First-principles data

Task: estimate the r2SCAN result for monoclinic Fe6CN2 [C2/m].
Answer: magnetic moment 5.24 μB per formula unit

Q: What does r2SCAN give for ReCo2Be20 [Fd-3m]?
A: The magnetic moment is 0.00 μB per formula unit.

Q: What does r2SCAN give for rhombohedral thallium bismuth selenide [R-3m]?
A: The magnetic moment is 0.00 μB per formula unit.

Q: What does r2SCAN give for Hf2SnC MAX phase [P63/mmc]?
A: The magnetic moment is 0.00 μB per formula unit.

Q: What does r2SCAN give for monoclinic Ni3IrPt2 [C2/m]?
A: The magnetic moment is 3.40 μB per formula unit.

Task: estimate the PBE result for orthorhombic ThNi [Pnma].
Answer: magnetic moment 0.00 μB per formula unit

Task: estimate the r2SCAN+rVV10 result for tetragonal ScPdAs [P4/nmm].
Answer: magnetic moment 0.00 μB per formula unit

Q: What does r2SCAN+rVV10 give for YAu3P2 [Fd-3m]?
A: The magnetic moment is 0.00 μB per formula unit.